DFT results

r2SCAN meta-GGA gives InPd<sub>2</sub>Se<sub>3</sub> in P-3m1, No. 164 a reflectance trough wavelength of 630 nm and a R<sub>min</sub> at the reflectivity dip of 52 %.
r2SCAN+U gives KU2(PO4)3 in R-3c an electron effective mass m* of 13.00 m_e.
r2SCAN meta-GGA predicts that TiHf<sub>2</sub>C<sub>3</sub> in P-3m1, No. 164 has a pressure derivative of the highest mode frequency of 3.1 cm-1/GPa, a mode Grüneisen parameter of the highest-frequency phonon of 1.10, a lowest Grüneisen parameter among modes from 50 cm-1 upward of 1.1 and an incompressibility of 247 GPa.
r2SCAN meta-GGA gives Ta4AlSiC2 in P-6m2 a volume-normalised absorption cross-section of a small spherical particle in water over 400–700 nm of 14 μm²/μm³ and a volume-normalised absorption cross-section of a small spherical particle in water over 700–1350 nm of 5.1 μm²/μm³.